First-principles data

| formula | space group | case | method | Sommerfeld coefficient [mJ/(mol K²)] |
|---|---|---|---|---|
| Mo2O3 | R-3c, #167 | +1.5% uniaxial strain along [11-20], other dimensions held | PBEsol+DMFT | 1.185 |